Computed values

GFN1-xTB (tight binding) predicts that cubic BAs has a cell volume of 104.5 Å³ and a number of atoms in the cell of 8.

r²SCAN predicts that AgBiOF2 (space group Cmcm) has a cell volume V (20 atoms) of 308.8 Å³.

PET-MAD-S 1.6 (machine-learned potential) gives PtPd3P (space group C2/m) a cell volume (20 atoms) of 303.7 Å³.

HSE06 predicts that HfZrCo<sub>4</sub> (space group No. 164) (remark: doubtful: the cell isn't fully relaxed) has a unit cell volume of 173.9 Å³ and a number of formula units Z of 2.

r²SCAN+rVV10 gives Hf<sub>2</sub>Bi (space group No. 139) a volume of the conventional unit cell of 275.8 Å³ and a number of formula units Z of 4.

r²SCAN gives Mg<sub>2</sub>MnN<sub>3</sub> (space group No. 36) a cell volume of 280.6 Å³ and a number of atoms in the cell of 24.

r²SCAN gives MgGa<sub>2</sub>GeN<sub>4</sub> (space group No. 7) a unit cell volume of 184.5 Å³, a number of formula units Z of 2 and a volume per atom of 11.53 Å³.

LDA gives In<sub>2</sub>GaBBi<sub>2</sub>Sb<sub>2</sub> (space group No. 25) a cell volume (Z = 1) of 232.3 Å³.

r²SCAN predicts that GdAlO<sub>3</sub> (space group No. 167) has a unit cell volume (hexagonal axes) of 308.7 Å³ and a number of formula units Z of 6.

HSE06 predicts that SrHfP<sub>2</sub> (space group No. 166) has a volume of the unit cell (hexagonal axes, 12 atoms) of 272.0 Å³.

r²SCAN gives HoTaB4 (space group P6/mmm) a volume of the unit cell (Z = 1) of 61.20 Å³.

r²SCAN0 predicts that perovskite KCuF3 (space group I4/mcm) has a volume of the unit cell (Z = 4) of 262.8 Å³.